{"compound": "PbZrO3", "space_group": "Pnma", "method": "PBEsol", "volume of the conventional unit cell [Å³]": 278.2, "number of formula units Z": 4}
{"compound": "GeF4", "space_group": "C2/c", "method": "rev-vdW-DF2", "remark": "doubtful: two programs disagree under rev-vdW-DF2", "volume of the conventional unit cell (20 atoms) [Å³]": 300.8}
{"compound": "monoclinic Al3Ga2P3As2", "space_group": "Cm", "method": "GFN1-xTB (tight binding)", "volume of the conventional unit cell [Å³]": 439.6, "number of formula units Z": 2}
{"compound": "monoclinic barium peroxide", "space_group": "C2/m", "method": "BEEF-vdW", "volume of the conventional unit cell [Å³]": 103.9, "number of formula units Z": 2, "volume per atom [Å³]": 17.32}
{"compound": "cubic palladium diantimonide", "space_group": "Pa-3", "method": "r2SCAN+rVV10", "volume of the conventional unit cell (Z = 4) [Å³]": 274.1}
{"compound": "rhombohedral Y2IrSe5", "space_group": "R-3m", "method": "r2SCAN+rVV10", "volume of the conventional unit cell (hexagonal axes, 24 atoms) [Å³]": 610.8}
{"compound": "rhombohedral ordered Ga0.6Al0.4P0.8As0.2", "space_group": "R3m", "method": "r²SCAN", "volume of the conventional unit cell (hexagonal axes, 30 atoms) [Å³]": 624.4}
{"compound": "tetragonal Ta2Mo5", "space_group": "I4/mmm", "method": "PET-MAD-S 1.6 (machine-learned potential)", "volume of the conventional unit cell [Å³]": 229.2, "number of atoms in the cell": 14}
{"compound": "cubic CaAl2La", "space_group": "Fm-3m", "method": "PBEsol", "volume of the conventional unit cell [Å³]": 408.3, "number of formula units Z": 4}
{"compound": "tetragonal WNi3", "space_group": "P4/mmm", "method": "PBEsol", "volume of the conventional unit cell [Å³]": 46.91, "number of formula units Z": 1}
{"compound": "orthorhombic HfTaSi", "space_group": "Ima2", "method": "r²SCAN", "volume of the conventional unit cell (12 atoms) [Å³]": 205.5, "volume per atom [Å³]": 17.13}
{"compound": "rhombohedral MoZn9", "space_group": "R-3m", "method": "PBEsol", "volume of the conventional unit cell (hexagonal axes, 60 atoms) [Å³]": 876.0, "volume per atom [Å³]": 14.60}
{"compound": "orthorhombic bismuth tantalate", "space_group": "Cmmm", "method": "MACE-MPA-0 (machine-learned potential)", "volume of the conventional unit cell [Å³]": 174.7, "number of formula units Z": 2, "volume per atom [Å³]": 14.56}
{"compound": "ScSiCl", "space_group": "P4/nmm", "method": "r2SCAN+rVV10", "volume of the conventional unit cell [Å³]": 110.4, "number of formula units Z": 2}
{"compound": "tetragonal CaB2C2", "space_group": "P4/mbm", "method": "r²SCAN", "volume of the conventional unit cell [Å³]": 106.6, "number of formula units Z": 2, "volume per atom [Å³]": 10.66}
{"compound": "Mn2SiTeO7", "space_group": "Cm", "method": "PET-OMat-S (machine-learned potential)", "volume of the conventional unit cell [Å³]": 278.5, "number of formula units Z": 2}